Calculated properties

| formula | space group | system | method | remark | result |
|---|---|---|---|---|---|
| Rh3Cr | Pm-3m, cubic | - | r2SCAN meta-GGA | - | ε_2 at 0.5 eV excluding the intraband (Drude) term 186; ε_2 at 0.75 eV excluding the intraband (Drude) term 95; ε_2 at 1 eV excluding the intraband (Drude) term 65; ε_2 at 1.25 eV excluding the intraband (Drude) term 51; ε_2 at 1.5 eV excluding the intraband (Drude) term 42; ε_2 at 2 eV excluding the intraband (Drude) term 25 |
| Ta2Nb5N7 | P-6m2 | P substituting for N (site 3 of 4), 4.76% P | DFT (PBEsol) | - | calculated HOMO-LUMO gap 0.000 eV |
| Al4Cu3PtLa2 | C222, orthorhombic | Sn substituting for Al (Sn_Al) (site 2 of 3), 1 in every 12 substituted | MS-B86bl | doubtful: it includes the strain energy of another functional's geometry | substitution energy -0.37 eV |
| Ni9Sc2La | R-3m, rhombohedral | - | r2SCAN with spin–orbit coupling | - | orbital moment per Sc atom (M ∥ c) -0.002 μB; Sc orbital moment for magnetization along the a axis -0.002 μB |
| LiSmCu2P2 | P-3m1 | - | r2SCAN meta-GGA | - | electric field gradient (EFG) V_zz at lithium nuclei 0.02 ×10²¹ V/m²; electric field gradient (EFG) V_zz at copper nuclei 3.34 ×10²¹ V/m²; Cu quadrupolar asymmetry parameter η_Q 0.00; magnitude of the Cu quadrupole coupling constant 17.8 MHz; Cu NQR frequency ν_NQR (highest line) 8.89 MHz; electric field gradient (EFG) V_zz at phosphorus nuclei -0.10 ×10²¹ V/m² |
| SbSiTe3 | R-3, rhombohedral | - | r2SCAN+rVV10 | - | atomic volume 32.4 Å^3/atom |
| In3Hf2La | P4/mmm, tetragonal | - | DFT-LDA | doubtful: it includes the strain energy of another functional's geometry | heat of formation -0.23 eV per atom |
| SrCeF6 | Fm-3m | - | r2SCAN meta-GGA | - | minimum cerium–fluorine bond distance d_min 2.17 Å; minimum strontium–fluorine bond distance d_min 2.42 Å |
| C13H17NO3SSe2 | P-1, triclinic | - | r2SCAN+rVV10 | - | average electron effective mass 1.20 mₑ |
| GaIrRuZr | F-43m, cubic | - | r2SCAN meta-GGA | - | Pugh's ratio B/G 2.09; compressional wave velocity 5.47 km s⁻¹; transverse speed of sound 2.96 km s⁻¹; mean sound velocity v_m 3.30 km s⁻¹; θ_D 394 K; glass limit of κ_lat 1.0 W/m·K |
| Mg2SiS4 | P-3m1, trigonal | -2% [11-20] uniaxial strain | r2SCAN meta-GGA | - | atomic volume 19.7 Å^3/atom |
| Cd3Tb | P63/mmc, hexagonal | - | r2SCAN meta-GGA | - | free-carrier plasma frequency 4.3 eV; rms Fermi velocity √⟨v_F²⟩ 0.59 ×10⁶ m/s; total density of states at E_F (spin up + spin down) 0.47 per eV per atom; λ_ep 0.42; transport electron-phonon coupling constant 0.44; median phonon energy weighted by α_tr²F(ω)/ω 9.2 meV |